Task: estimate the an optimally tuned hybrid (PBE-based, with a spin-orbit correction) result for CsTh2(PO4)3 (C2/c).
Answer: computed excess of the least direct gap over the band gap, by the optimally tuned hybrid 0.01 eV